Calculated properties

crystal  symmetry  case  method  remark  result
monoclinic zirconia  P21/c  V_Zr-Hf_Zr complex  DFT-HSE06  the host may rearrange around Hf_Zr–v_Zr(-1); Hf_Zr–v_Zr can rearrange into a lower defect; the host may rearrange around v_Zr(-1); v_Zr can rearrange into a lower defect  binding energy (positive if they attract) (Hf_Zr(0) + v_Zr(-1) → Hf_Zr–v_Zr(-1)) 0.02 eV
IGZO  P2/m  V_Zn-V_O complex, an ordered alloy  PBE0  -  binding energy (positive if they attract) (v_O(+2) + v_Zn(-2) → v_O–v_Zn(0)) 1.98 eV
rutile GeO2  P42/mnm  vacancy of O next to interstitial H  DFT-HSE06  -  binding energy (positive if they attract) (Fermi level at the valence band's top) -0.50 eV
silicon  -  C_i-Te_Si complex  DFT-HSE06  -  binding energy (positive if they attract) (Fermi level at the valence band's top) 0.54 eV
wurtzite GaN  P63mc  O on N's site next to P on N's site  DFT-HSE06  -  binding energy (positive if they attract) (O_N(+1) + P_N(0) → O_N–P_N(+1)) 0.06 eV
α-quartz silica  -  F_i-C_O complex  DFT-HSE06  C_O–F_i(-3) can rearrange into a lower defect; C_O–F_i(-3) may not be converged; C_O–F_i can rearrange into a lower defect; F_i can rearrange into a lower defect  binding energy (positive if they attract) (C_O(-2) + F_i(-1) → C_O–F_i(-3)) -0.83 eV
HfZrO4  Pc  Si on Hf's site next to a vacancy of Hf, an ordered alloy  DFT-HSE06  Si_Hf–v_Hf(+1) can rearrange into a lower defect; the host may rearrange around Si_Hf–v_Hf(+1); a lower state of Si_Hf–v_Hf(+1) may be missing; v_Hf(0) can rearrange into a lower defect; the host may rearrange around v_Hf(0); v_Hf can rearrange into a lower defect  binding energy (positive if they attract) (Fermi level at the host's own trapped hole's level) 1.03 eV
diamond-cubic Ge  Fd-3m  C on Ge's site next to interstitial H  DFT-HSE06  -  binding energy (positive if they attract) (C_Ge(0) + H_i(0) → C_Ge–H_i(0)) 1.58 eV; binding energy (positive if they attract) (C_Ge(0) + H_i(-1) → C_Ge–H_i(-1)) 1.33 eV
4H-silicon carbide  P63mc  Ge_Si-Be_Si complex  DFT-HSE06  -  binding energy (positive if they attract) (Be_Si(0) + Ge_Si(0) → Be_Si–Ge_Si(0)) 0.00 eV; binding energy (positive if they attract) (Be_Si(-1) + Ge_Si(0) → Be_Si–Ge_Si(-1)) -0.01 eV; binding energy (positive if they attract) (Be_Si(-2) + Ge_Si(0) → Be_Si–Ge_Si(-2)) -0.01 eV
bixbyite indium oxide  -  Zr_In-Zn_In complex  PBE0  -  binding energy (positive if they attract) (Zn_In(0) + Zr_In(+1) → Zn_In–Zr_In(+1)) 0.19 eV; binding energy (positive if they attract) (Zn_In(-1) + Zr_In(+1) → Zn_In–Zr_In(0)) 0.48 eV
gallium phosphide  -  H_i-N_P complex  DFT-HSE06  -  binding energy (positive if they attract) (N_P(0) + H_i(+1) → N_P–H_i(+1)) 1.14 eV; binding energy (positive if they attract) (N_P(0) + H_i(0) → N_P–H_i(0)) 1.42 eV; binding energy (positive if they attract) (N_P(0) + H_i(-1) → N_P–H_i(-1)) 0.55 eV
c-boron nitride  -  H_i-S_N complex  DFT-HSE06  -  binding energy (positive if they attract) (S_N(+1) + H_i(-1) → S_N–H_i(0)) 1.60 eV